α-tellurium(IV) oxide in P41212, no. 92 by GGA-PBEsol => cell volume V 173.0 Å³, number of atoms in the cell 12
Au2Zr in I4/mmm, no. 139 by r²SCAN => cell volume V (Z = 2) 112.6 Å³
Bi2Li in Pnnm, no. 58 by r²SCAN => volume of the unit cell (6 atoms) 173.9 Å³, volume per atom 28.99 Å³
Ag2AsS3 in Imm2, no. 44 by GGA-PBEsol => volume of the unit cell (12 atoms) 258.2 Å³
Ag2AlGaO4 in C2/m by MACE-MPA-0 (machine-learned potential) => cell volume V (16 atoms) 192.3 Å³, volume per atom 12.02 Å³
CuTiSi in P63/mmc, no. 194 by HSE => unit cell volume 81.33 Å³, number of formula units Z 2
Al2Rh3Cr10 in I4/mmm, no. 139 by r²SCAN => unit cell volume (30 atoms) 407.1 Å³
AgPtMg6 in I4/mmm, no. 139 by HSE => unit-cell volume 311.0 Å³, number of formula units Z 2
AlZr5HfAs2 in Amm2, no. 38 by HISS => volume of the unit cell (18 atoms) 360.4 Å³
SnCaO2 in P4mm, no. 99 by GGA-PBE => conventional cell volume 74.62 Å³, number of formula units Z 1
Pb3SnSe2Te2 in Fmm2, no. 42 by PET-OMat-S (machine-learned potential) => unit cell volume 1057 Å³, number of formula units Z 4, volume per atom 33.04 Å³
TaZrScO6 in P42nm, no. 102 by r2SCAN+rVV10 => unit cell volume (18 atoms) 217.8 Å³, volume per atom 12.10 Å³
Rb2AgPO4 in P21/m by PET-MAD-S 1.6 (machine-learned potential) => unit cell volume (Z = 2) 265.8 Å³, volume per atom 16.61 Å³
Ti3Al2Cu in P-3m1 by GGA-PBEsol => volume of the unit cell 91.27 Å³, number of atoms in the cell 6
Al3Rh2Ir in P4/mmm, no. 123 by r²SCAN => volume of the unit cell 79.61 Å³, number of formula units Z 1
Li2MgSiO4 in P-3m1, no. 164 by SevenNet-0 (machine-learned potential) => cell volume V (Z = 1) 88.13 Å³
wurtzite boron nitride by r2SCAN+D3(BJ) => cell volume V 23.49 Å³, number of atoms in the cell 4, volume per atom 5.872 Å³
AgRbF6 in R-3m, no. 166 by r²SCAN => unit-cell volume (hexagonal axes, 24 atoms) 383.8 Å³
ordered W0.5Mo0.5N in Pmma, no. 51 by PET-OMat-S (machine-learned potential) => cell volume 80.98 Å³, number of atoms in the cell 8
Sr3BaO4 in Pm-3m, no. 221 by GGA-PBEsol => conventional cell volume 143.6 Å³, number of formula units Z 1
AlZn2CuSe4 in Pm, no. 6 by GGA-PBEsol => unit cell volume 175.7 Å³, number of formula units Z 1, volume per atom 21.96 Å³
Al8Cr4Y in I4/mmm, no. 139 by GGA-PBE => volume of the unit cell 412.6 Å³, number of formula units Z 2
MgInZr8Au2 in I4/mmm by MACE-MPA-0 (machine-learned potential) => volume of the conventional unit cell (Z = 2) 527.7 Å³
Hg2Cd3S5 in I-4m2, no. 119 by PET-OMAD-S (machine-learned potential) => volume of the conventional unit cell 499.1 Å³, number of formula units Z 2
SnSi3O8 in Imm2 by GGA-PBEsol => volume of the unit cell 429.2 Å³, number of atoms in the cell 48, volume per atom 8.941 Å³
B19 PtMo by mBEEF => volume of the unit cell (Z = 2) 58.63 Å³, volume per atom 14.66 Å³
Mg2SiO4 (dimagnesium silicate) in P4/nmm, no. 129 by r²SCAN => unit cell volume 171.2 Å³, number of atoms in the cell 14
CuAu-I ordered InGaAs2 in P-4m2 by GGA-PBEsol => cell volume V (4 atoms) 101.6 Å³, volume per atom 25.39 Å³
RuLiO3 in R-3, no. 148 by SevenNet-l3i5 (machine-learned potential) => unit cell volume (hexagonal axes, 30 atoms) 328.5 Å³, volume per atom 10.95 Å³
Ti2Pd2GaSb in I-42d by N12 => cell volume V (Z = 4) 434.0 Å³, volume per atom 18.08 Å³
MoSr3O6 in P1, no. 1 by r²SCAN => volume of the conventional unit cell 853.2 Å³, number of formula units Z 6
CuInTe2 (copper indium ditelluride) in I-42d, no. 122 by HSE => unit cell volume 489.4 Å³, number of atoms in the cell 16, volume per atom 30.59 Å³